Calculated properties

* monoclinic GeSiAs2O (space group Cc): SevenNet-l3i5 (machine-learned potential) volume of the unit cell (20 atoms) 420.1 Å³
* cubic intermetallic TiTa15Fe32Al16 (space group Im-3m): r2SCAN cell volume 1610 Å³, number of formula units Z 2
* Sc2PdSi2 (space group C2/m): HSE06 cell volume 344.4 Å³, number of formula units Z 4, volume per atom 17.22 Å³
* orthorhombic intermetallic Zr6Rh5Zn (space group Immm): r2SCAN cell volume V 430.3 Å³, number of atoms in the cell 24
* orthorhombic intermetallic CoRh (space group Pnma): MS-B86bl conventional cell volume 99.15 Å³, number of formula units Z 4
* orthorhombic In2CdGeSb2As2 (space group Fmm2): PBEsol unit-cell volume 947.4 Å³, number of atoms in the cell 32
* triclinic thallium mercury technetium chloride (TlHg2TcCl8) (space group P-1): r2SCAN+rVV10 unit-cell volume 309.1 Å³, number of atoms in the cell 12
* CoRhO2 (space group R-3m): r2SCAN volume of the unit cell (hexagonal axes, Z = 3) 118.9 Å³, volume per atom 9.910 Å³